DFT results

Crystal; Symmetry; Case; Theory; Remark; E_vac − E_CBM [eV]; measured
AgInSTe(010) slab; Cc, no. 9; outermost layer InTeS, subsurface Ag, from the bulk band edges; r2SCAN+rVV10; -; 4.85; -
AgAlSSe(010) slab; Cc, no. 9; outermost layer S, subsurface Al, from the bulk band edges; DFT (r2SCAN); -; 4.06; -
Cu2S4SiSr(100) slab; I-42m, no. 121; t_film = 12.3 Å; hybrid DFT (HSE06); -; 2.99; -
Ca2O4Pd(010) slab; Pbam, no. 55; outermost layer O, subsurface Pd, from the bulk band edges; DFT (r2SCAN); -; 5.40; -
LiZn(CO3)(OH); Pmn21, no. 31; (010) face, outermost layer O, subsurface Zn, from the bulk band edges; hybrid DFT (HSE06); -; 2.17; -
C14H13AgBF4N5(010) slab; P-1, no. 2; outermost layer H (out of HF), subsurface F, F (out of HF) and H, from the bulk band edges; r2SCAN+rVV10; -; 3.63; -
barium antimonate(10-11) slab; P-31m, no. 162; outermost layer 2 O, subsurface Sb, from the bulk band edges; hybrid DFT (HSE06); -; 3.67; -
BaAl2O4; P212121; (101) surface, ending in O over 2 Al, from the bulk band edges; hybrid DFT (HSE06); -; 1.94; -
ordered MgSiAs1.5P0.5(110) slab; C2, no. 5; outermost layer a half layer of As, subsurface Mg, from the bulk band edges; hybrid DFT (HSE06); -; 3.34; -
O7TaY3(011) slab; Cmcm, no. 63; outermost layer O, subsurface 2 O, from the bulk band edges; hybrid DFT (HSE06); -; 1.87; -
Cl7Nb3Se5(100) slab; P21/m, no. 11; outermost layer 2 Cl, subsurface Se, Nb and Se2Cl, from the bulk band edges; hybrid DFT (HSE06); -; 4.43; -
Sn3P4; R-3m; (11-20) surface, 10.2 Å film; HISS; doubtful; 4.64; -
HfSn2S2Se4; -; neutral S vacancy in a sheet, 27-atom cell; hybrid DFT (HSE06); doubtful; 5.06; -
triclinic CuWO4; P-1; (100) surface, ending in half a plane of Cu over 2 O, 2 O, W, W, 2 O, 2 O and 2 Cu, from the bulk band edges; DFT (r2SCAN); -; 5.49; -
barium zinc oxysulfide(11-20) slab; P3m1, no. 156; t_film = 4.0 Å; DFT (PBEsol); -; 1.65; -
As2La4O3S6(100) slab; Iba2, no. 45; outermost layer As (out of AsS), subsurface S, S, S (out of AsS) and La, from the bulk band edges; DFT (r2SCAN); -; 2.98; -
Ag2KPSe4(100) slab; I-42m, no. 121; t_film = 3.4 Å; r2SCAN+rVV10; -; 3.32; -
Bi4MnS7(001) slab; C2/m, no. 12; outermost layer S, subsurface Bi, from the bulk band edges; hybrid DFT (HSE06); -; 3.77; -
CaSeO4; Cmce; (100) surface, ending in O over CaSeO2, from the bulk band edges; hybrid DFT (HSE06); -; 3.22; -
AgPS4Zn(100) slab; Pna21, no. 33; outermost layer 2 S, subsurface Zn, from the bulk band edges; DFT (r2SCAN); -; 3.59; -
chalcopyrite CdSiAs2; I-42d; (101) surface, ending in half a plane of As over Cd, from the bulk band edges; hybrid DFT (HSE06); -; 3.45; CdSiAs2 (chalcopyrite, I-42d): surface electron affinity 3.85 eV
Cd2HgO3(10-10) slab; R-3m, no. 166; t_film = 5.9 Å; DFT (LDA); -; 5.36; -
low quartz (silica); -; (0001) face, outermost layer O, subsurface Si, from the bulk band edges; DFT (r2SCAN); -; 3.88; SiO2 (amorphous): surface electron affinity 0.9 eV (300 K, approximate)
InGaAl2N4; C2/m; (010) surface, 6.0 Å film; HISS; -; 4.26; -